Simulation summary

| Compound | Symmetry | Method | Remark | ΔEf [eV/atom] | experiment |
|---|---|---|---|---|---|
| tetragonal In5RhSc | P4/mmm, tetragonal | r²SCAN | - | -0.46 | - |
| cubic Zn6PtIrSr2 | Fm-3m, cubic | r²SCAN | - | -0.41 | - |
| BaLuCuFeO5 | P4mm | r²SCAN+U | - | -2.46 | - |
| tetragonal IrNiAs | P4/nmm, tetragonal | r²SCAN | - | -0.10 | - |
| orthorhombic Bi4O4TeS | Cmmm, orthorhombic | LAK | - | -1.01 | - |
| tetragonal ZrBaN2 | P4/nmm, tetragonal | HSE06 | - | -1.38 | - |
| orthorhombic ordered Hf1.5Zr0.5Ni | Cmcm, orthorhombic | r²SCAN | - | -0.32 | - |
| triclinic NiNbBaLi2Na3As4 | P1, triclinic | r²SCAN | - | -0.75 | - |
| trigonal AlCo8Zr3 | P3m1, trigonal | r²SCAN | - | -0.24 | - |
| monoclinic V3Mg3BaTlO12 | C2/c, monoclinic | r²SCAN | - | -2.74 | - |
| monoclinic AuSrSbSe3 | P2_1/m, monoclinic | r²SCAN+rVV10 | - | -0.88 | - |
| monoclinic CrInBr3 | P2_1/c, monoclinic | r²SCAN+U+rVV10 | - | -0.87 | - |
| hexagonal ordered Fr3OI0.5Br0.5 | P-6m2, hexagonal | r²SCAN+D3(BJ)-ATM | doubtful: it includes the strain energy of another functional's geometry | -1.51 | - |
| orthorhombic Al2DyPBr6 | Cmcm, orthorhombic | r²SCAN+rVV10 | - | -1.34 | - |
| orthorhombic AlAg2Ca3 | Cmmm, orthorhombic | r²SCAN | - | -0.26 | - |
| monoclinic Fe2NiO4 | C2/m, monoclinic | HSE06 | - | -1.69 | Fe2NiO4 (trevorite, Fd-3m): formation enthalpy = -258.1 kcal/mol |